Calculated properties

We ran PBEsol on HSE06 bands + SOC on Mg2Si (space group Fm-3m) (-0.75% uniaxial strain along [110]) (remark: doubtful) and found that its average hole mobility perpendicular to the stress at 300 K is 121.8 cm² V⁻¹ s⁻¹. Experiment gives unstrained Mg2Si (antifluorite, Fm-3m) a hole mobility of 70 cm²/(V s) (298 K).